Simulation summary

Task: estimate the r²SCAN result for CoZn7 [Fm-3m].
Answer: Co 3d orbital occupancy per atom 8.1, occupied Co 3d band center relative to the Fermi level -1.84 eV, Zn 3d orbital occupancy per atom 10 and occupied Zn 3d band center relative to the Fermi level -8.04 eV

Q: What does r²SCAN give for VFe4Pt5 [P4/mmm]?
A: The V 3d orbital occupancy per atom is 3.9, the occupied V 3d band center relative to the Fermi level is -2.02 eV, the Fe 3d orbital occupancy per atom is 6.5, the occupied Fe 3d band center relative to the Fermi level is -3.27 eV, the Pt 5d orbital occupancy per atom is 9.0 and the occupied Pt 5d band center relative to the Fermi level is -3.96 eV.

Q: What does r²SCAN give for Ca2BiScO6 [P21/c]?
A: The O 2p orbital occupancy per atom is 5.1 and the barycentre of the filled part of the O 2p band referenced to the valence band edge E_v is -1.39 eV.

Task: estimate the r²SCAN result for IrInSn2 [Cmcm].
Answer: Sn 5s orbital occupancy per atom 1.4, occupied Sn 5s band center relative to the Fermi level -7.95 eV, Sn 5p orbital occupancy per atom 2.5 and occupied Sn 5p band center relative to the Fermi level -4.37 eV

Task: estimate the r²SCAN result for Bi7ScTi6O24 [P1].
Answer: Bi 6s orbital occupancy per atom 1.8, barycentre of the filled part of the Bi 6s band referenced to the valence band edge E_v -8.20 eV, Bi 6p orbital occupancy per atom 1.3, barycentre of the filled part of the Bi 6p band referenced to the valence band edge E_v -3.89 eV, Sc 3d orbital occupancy per atom 1.1 and barycentre of the filled part of the Sc 3d band referenced to the valence band edge E_v -2.98 eV

Task: estimate the r2SCAN+U result for CuNiGaF6 [P-31c].
Answer: Cu 3d orbital occupancy per atom 9.9, barycentre of the filled part of the Cu 3d band referenced to the valence band edge E_v -0.36 eV, Ni 3d orbital occupancy per atom 8.2, barycentre of the filled part of the Ni 3d band referenced to the valence band edge E_v -5.57 eV, Ga 4s orbital occupancy per atom 0.4 and barycentre of the filled part of the Ga 4s band referenced to the valence band edge E_v -10.34 eV

Task: estimate the r²SCAN result for RhGe2 [C2/m].
Answer: Rh 4d orbital occupancy per atom 8.3, occupied Rh 4d band center relative to the Fermi level -3.23 eV, Ge 4s orbital occupancy per atom 1.4, occupied Ge 4s band center relative to the Fermi level -8.71 eV, Ge 4p orbital occupancy per atom 2.5 and occupied Ge 4p band center relative to the Fermi level -4.04 eV

Q: What does r2SCAN+rVV10 give for C17H15BrO3S [P-1]?
A: The C 2p orbital occupancy per atom is 2.8, the barycentre of the filled part of the C 2p band referenced to the valence band edge E_v is -4.77 eV, the H 1s orbital occupancy per atom is 0.7, the barycentre of the filled part of the H 1s band referenced to the valence band edge E_v is -5.27 eV, the O 2p orbital occupancy per atom is 4.6 and the barycentre of the filled part of the O 2p band referenced to the valence band edge E_v is -4.14 eV.

Task: estimate the r²SCAN result for Zr3Pd2In3 [P-62m].
Answer: In 5p orbital occupancy per atom 2.3 and occupied In 5p band center relative to the Fermi level -2.80 eV

Q: What does r²SCAN give for PuIr2 [Fd-3m]?
A: The Pu 6d orbital occupancy per atom is 2.5, the occupied Pu 6d band center relative to the Fermi level is -3.34 eV, the Pu 5f orbital occupancy per atom is 5.3, the occupied Pu 5f band center relative to the Fermi level is -1.33 eV, the Ir 5d orbital occupancy per atom is 7.8 and the occupied Ir 5d band center relative to the Fermi level is -3.08 eV.

Task: estimate the r²SCAN result for HfZrTiZn [P4mm].
Answer: Hf 5d orbital occupancy per atom 3.1, occupied Hf 5d band center relative to the Fermi level -1.52 eV, Zr 4d orbital occupancy per atom 3.3, occupied Zr 4d band center relative to the Fermi level -1.49 eV, Ti 3d orbital occupancy per atom 3.0 and occupied Ti 3d band center relative to the Fermi level -1.35 eV

Task: estimate the r2SCAN+U result for Mg7NiSi4O16 [P-1].
Answer: Ni 3d orbital occupancy per atom 8.2, barycentre of the filled part of the Ni 3d band referenced to the valence band edge E_v -2.38 eV, Si 3p orbital occupancy per atom 0.9, barycentre of the filled part of the Si 3p band referenced to the valence band edge E_v -4.48 eV, O 2p orbital occupancy per atom 5.3 and barycentre of the filled part of the O 2p band referenced to the valence band edge E_v -2.87 eV